First-principles data

Crystal & Symmetry & Functional & Wavenumber of the most intense Raman band [1/cm] & Integrated intensity of the strongest Raman line as a percentage of the total & Scattering efficiency of the strongest Raman line [×10⁻⁹ per cm per sr] & Raman scattering efficiency integrated over the whole spectrum [×10⁻⁹ per cm per sr] & Mean ε$_{∞}$ \\
\hline
WMoSe4 & P-6m2 & r2SCAN+rVV10 and r2SCAN & 253 & 56 & 2500 & 4400 & 12.35 \\
SrBe$_{2}$N$_{2}$ & No. 140 & r²SCAN & 1045 & 31 & 22 & 71 & 4.66 \\
monoclinic lanthanum niobate & - & r²SCAN & 803 & 23 & 320 & 1400 & 4.41 \\
Mg$_{2}$TeSe & No. 8 & r2SCAN+rVV10 and r2SCAN & 289 & 27 & 42 & 160 & 4.67 \\
molybdenum sulfide selenide (MoSeS) & No. 164 & r2SCAN+rVV10 and r2SCAN & 297 & 63 & 3200 & 5000 & 12.34 \\
calcium monophosphide (CaP) & No. 189 & r²SCAN & 385 & 67 & 3800 & 5700 & 7.27 \\
Al$_{2}$TeS$_{2}$ & No. 109 & r2SCAN+rVV10 and r2SCAN & 268 & 34 & 1000 & 3000 & 5.20 \\
ZnSiO3 & Pbca & r²SCAN & 60 & 18 & 28 & 160 & 3.06 \\